| Compound | Symmetry | Case | Theory | Result |
|---|---|---|---|---|
| In5As2Sb3(11-20) surface | #166 | 6.1 Å thin film | DFT (r2SCAN) | density of electronic states g(E) within roughly 0.2 eV on either side of the Fermi level 0.491 states/eV per atom |
| Rh7Sn | Fm-3m | - | PET-OMat-S (machine-learned potential) | VRH shear modulus G 113.2 GPa; VRH-averaged elastic modulus E 290.1 GPa; stiffness matrix element C11 325.0 GPa; stiffness matrix element C12 169.7 GPa; stiffness matrix element C44 145.7 GPa; νH 0.282 |